When Li on Mg's site in Mg3HgTe4 (P-43m) (in the growth that favours it most) is calculated with r²SCAN+rVV10 with HSE06 band edges, the formation energy (charge +1, Fermi level at VBM) is 0.75 eV, the formation energy (charge 0, Fermi level at VBM) is 1.06 eV and the formation energy (charge -1, Fermi level at VBM) is 1.43 eV. When Ga₅SeS₄ (Immm) is calculated with PET-OMAD-S (machine-learned potential) (remark: without LO-TO splitting), the highest phonon wavenumber at q = 0 (without LO–TO splitting) is 213 1/cm. When Rb₂PbRhCl₈ (P-1) is calculated with r²SCAN+rVV10, the mean atomic volume is 30.6 A^3/atom. We ran r²SCAN with HSE06 band edges on a substitutional iridium impurity at the silicon site in β-Si₃N₄ (growth conditions giving the lowest defect formation energy) and found that its formation energy (EF = Eg/2) is 6.50 eV.